1. Y3AlGe3 (Cmcm): DFT (r2SCAN) mean interband ε2 from 800 to 2500 nm 20